DFT results

With r2SCAN, we obtain for Sr2Au5Zn2 (P4/mmm) a mean Bader basin volume (Sr) of 17.7 Å³, a mean Bader basin volume (Au) of 25.4 Å³ and a mean Bader basin volume (Zn) of 16.0 Å³.